[r2SCAN+rVV10] Pm-3m PrHg(100) on Pm-3m CsPbBr3(100): minimum distance across the interface d_min = 3.01 angstrom, interfacial dipole = -0.718 eV
[r2SCAN+rVV10] cubic Pt(111) grown on hexagonal WSe₂(0001): minimum distance across the interface d_min = 2.61 angstrom, interfacial dipole = 1.17 eV
[r2SCAN+rVV10] cubic Ti₃AlC(110) grown on orthorhombic MgB₇(010): minimum distance across the interface d_min = 2.12 angstrom, interfacial dipole = -0.39 eV
[r2SCAN+rVV10] cubic LaSn₃(110) grown on orthorhombic AlTaO₄(010): minimum distance across the interface d_min = 2.48 angstrom, interfacial dipole = -0.09 eV
[r2SCAN+rVV10] tetragonal Nb₅Te₄(100) grown on tetragonal InGaSb₂(112) [zincblende (110)]: minimum distance across the interface d_min = 2.85 angstrom, interfacial dipole = -0.29 eV
[r2SCAN+rVV10] tetragonal In(101) grown on tetragonal ZnSnP₂(101): minimum distance across the interface d_min = 2.59 angstrom, interfacial dipole = -0.46 eV
[r2SCAN+rVV10] cubic Ni₃Si(100) grown on cubic SrTiO₃(100): minimum distance across the interface d_min = 1.92 angstrom, interfacial dipole = 0.807 eV
[r2SCAN+rVV10] Fm-3m Au(100) on P21/m Bi2In4S9(100): minimum distance across the interface d_min = 2.39 angstrom, interfacial dipole = -0.45 eV
[r2SCAN+rVV10] cubic LuS(100) grown on rhombohedral BaGeF₆(011̄2): minimum distance across the interface d_min = 2.26 angstrom, interfacial dipole = 0.18 eV
[r2SCAN+rVV10] cubic HfN(100) grown on tetragonal NbAs(001): minimum distance across the interface d_min = 2.70 angstrom
[r2SCAN+rVV10] Pmmn CuTe(001) on Fm-3m CaO(100): minimum distance across the interface d_min = 3.43 angstrom, interfacial dipole = 0.451 eV
[r2SCAN+rVV10] tetragonal Nb₅Te₄(100) grown on rhombohedral MgB₉N(101̄1): minimum distance across the interface d_min = 2.27 angstrom, interfacial dipole = -0.426 eV
[r2SCAN+rVV10] hexagonal Ta₄AlC₃(0001) grown on tetragonal Bi₂OS₂(001): minimum distance across the interface d_min = 2.39 angstrom, interfacial dipole = 0.812 eV
[r2SCAN+rVV10] cubic Au(111) grown on tetragonal K₂PtCl₄(001): minimum distance across the interface d_min = 3.19 angstrom, interfacial dipole = 1.48 eV
[r2SCAN+rVV10] cubic TiN(100) grown on orthorhombic PbBr₂(100): minimum distance across the interface d_min = 2.75 angstrom, interfacial dipole = -2.00 eV
[r2SCAN+rVV10] cubic MgAl₂O₄(100) grown on tetragonal Cu₂ZnSnSe₄(100): minimum distance across the interface d_min = 1.91 angstrom
[r2SCAN+rVV10] cubic ScPd₃(110) grown on orthorhombic MoO₃(100): minimum distance across the interface d_min = 2.06 angstrom, interfacial dipole = -2.86 eV
[r2SCAN+rVV10] Pm-3m LaPb3(110) on P63mc AlN(11-20): minimum distance across the interface d_min = 2.50 angstrom, interfacial dipole = -0.452 eV
[r2SCAN+rVV10] cubic ScPt(111) grown on tetragonal Bi₂O₂Te(101): minimum distance across the interface d_min = 1.89 angstrom
[r2SCAN+rVV10] cubic Pt(110) grown on orthorhombic LaFeO₃(100): minimum distance across the interface d_min = 1.97 angstrom, interfacial dipole = 0.439 eV
[r2SCAN+rVV10] tetragonal Hf₂Si(101) grown on tetragonal HfO₂(001): minimum distance across the interface d_min = 2.00 angstrom, interfacial dipole = -1.01 eV
[r2SCAN+rVV10] orthorhombic TiB(001) grown on orthorhombic PbBr₂(101): minimum distance across the interface d_min = 2.45 angstrom, interfacial dipole = -0.44 eV
[r2SCAN+rVV10] P-3m1 Ta2C(10-10) on Pnna BiNbO4(110): minimum distance across the interface d_min = 1.92 angstrom, interfacial dipole = -1.05 eV
[r2SCAN+rVV10] hexagonal WN(0001) grown on monoclinic HfZrO₄(102) [ferroelectric hafnia (210)]: minimum distance across the interface d_min = 1.97 angstrom, interfacial dipole = 1.40 eV
[r2SCAN+rVV10] orthorhombic Cu₃Al(001) grown on tetragonal ZnSiAs₂(110): minimum distance across the interface d_min = 2.26 angstrom, interfacial dipole = 0.202 eV
[r2SCAN+rVV10] orthorhombic Sr₂In₂O₅(100) grown on cubic NiO(100): minimum distance across the interface d_min = 1.94 angstrom
[r2SCAN+rVV10] C2/m Ni3Sn4(001) on Fd-3m ZnGa2O4(100): minimum distance across the interface d_min = 1.92 angstrom
[r2SCAN+rVV10] tetragonal In(101) grown on monoclinic SrBi₂O₄(100): minimum distance across the interface d_min = 2.31 angstrom, interfacial dipole = 0.954 eV
[r2SCAN+rVV10] rhombohedral PdCoO₂(0001) grown on orthorhombic Sn₂S₃(001): minimum distance across the interface d_min = 2.26 angstrom, interfacial dipole = -0.35 eV
[r2SCAN+rVV10] cubic SrHg(100) grown on cubic NaCl(100): minimum distance across the interface d_min = 3.06 angstrom, interfacial dipole = 1.41 eV
[r2SCAN+rVV10] cubic TiC(100) grown on orthorhombic AlGaN₂(010) [wurtzite (10-10)]: minimum distance across the interface d_min = 1.57 angstrom, interfacial dipole = 0.17 eV
[r2SCAN+rVV10] tetragonal TaAs(001) grown on tetragonal NbP(001), coincidence cell 2: minimum distance across the interface d_min = 2.71 angstrom